Simulation summary

1. Rb₂S₃ (No. 36): r2SCAN+rVV10 volume of the unit cell (20 atoms) 589.4 Å³
2. CaLaInSn (No. 216): BEEF-vdW unit cell volume (16 atoms) 489.2 Å³
3. Li₆SnWS₈ (No. 111): RPBE cell volume (16 atoms) 483.1 Å³, volume per atom 30.19 Å³
4. YPd₂Sb₂ (No. 129): DFT (PBE) volume of the unit cell 225.6 Å³, number of formula units Z 2, volume per atom 22.56 Å³
5. ordered BaZnSe₁.₅S₀.₅ (No. 12): DFT (PBEsol) conventional cell volume 1067 Å³, number of atoms in the cell 32
6. monoclinic ZrO₂: rigid-ion Morse (force field) volume of the conventional unit cell (Z = 4) 141.6 Å³, volume per atom 11.80 Å³
7. GeSc2S4 (Cccm): r2SCAN meta-GGA unit cell volume 580.6 Å³, number of atoms in the cell 28
8. KAuS₂ (No. 63): r2SCAN meta-GGA unit cell volume (16 atoms) 497.9 Å³
9. Ba₆Ni₂S₃O₅ (No. 5): DFT (PBEsol) cell volume V (Z = 2) 710.9 Å³
10. CrPtAl (No. 194): LAK (remark: not the ground state) unit cell volume 91.03 Å³, number of formula units Z 2
11. Pb5Zr3Ti2O15 (Cm): HSE06 hybrid DFT conventional cell volume (50 atoms) 689.5 Å³, volume per atom 13.79 Å³
12. FeAu₅ (No. 12): EAM (force field) conventional cell volume (12 atoms) 191.8 Å³, volume per atom 15.98 Å³
13. Mn₅Ge (No. 164): optPBE-vdW (remark: doubtful) volume of the conventional unit cell 70.94 Å³, number of formula units Z 1, volume per atom 11.82 Å³
14. Ag₂NiSiTe₄ (No. 121): r2SCAN meta-GGA unit cell volume (Z = 2) 447.4 Å³
15. SrLa₅Al₅MoO₁₈ (No. 99): r2SCAN meta-GGA conventional cell volume (30 atoms) 336.6 Å³
16. zinc blende GaAs: MACE-MPA-0 (machine-learned potential) cell volume 189.0 Å³, number of formula units Z 4
17. Sr₃MgHF₇ (No. 38): SevenNet-0 (machine-learned potential) cell volume V 362.8 Å³, number of atoms in the cell 24
18. BiSbF (C2/m): r2SCAN+rVV10 unit cell volume (12 atoms) 360.7 Å³, volume per atom 30.06 Å³
19. OsBC (No. 187): DFT (PBE) unit-cell volume 28.13 Å³, number of formula units Z 1, volume per atom 9.377 Å³
20. WSSe (No. 160): GFN1-xTB (tight binding) (remark: doubtful: it relaxed to a cell whose proportions differ from the given one's by over 8%) conventional cell volume (hexagonal axes) 159.1 Å³, number of atoms in the cell 9, volume per atom 17.68 Å³
21. NaAlSiO₄ (No. 82): WC unit-cell volume (Z = 2) 190.4 Å³
22. spinel HgCr₂S₄: DFT (PBEsol) conventional cell volume 1049 Å³, number of atoms in the cell 56, volume per atom 18.74 Å³
23. Rb₃K(BF₄)₄ (No. 115): r2SCAN meta-GGA unit-cell volume 347.0 Å³, number of formula units Z 1, volume per atom 14.46 Å³
24. In3Al3P5Sb (P3m1): r2SCAN meta-GGA unit cell volume (Z = 1) 291.8 Å³